Simulation summary

TiZr2NaN4 (space group No. 65) / a learned potential, quasi-harmonic to first order, at constant pressure, on a structure that the potential relaxed and DFT didn't / MLIP-predicted specific heat at constant pressure at 300 K: 155.2 J/(mol K)
Ga4Ni4Nb (space group No. 194) / a learned potential, quasi-harmonic to first order, at constant pressure, on a structure that the potential relaxed and DFT didn't / MLIP-predicted specific heat at constant pressure at 300 K: 214.2 J/(mol K)
Zr5Sb3P (space group No. 193) / a learned potential, quasi-harmonic to first order, at constant pressure, on a structure that the potential relaxed and DFT didn't / MLIP-predicted specific heat at constant pressure at 300 K: 214.2 J/(mol K)
Ho2InSnGe (space group Cmmm) / a learned potential, quasi-harmonic to first order, at constant pressure, on a structure that the potential relaxed and DFT didn't / MLIP-predicted specific heat at constant pressure at 300 K: 124.5 J/(mol K)
Co2CrO6 (space group C2/m) / PET-OMat, quasi-harmonic to first order, at constant pressure (on a structure that the potential relaxed and DFT didn't) / MLIP-predicted specific heat at constant pressure at 300 K: 162.9 J/(mol K)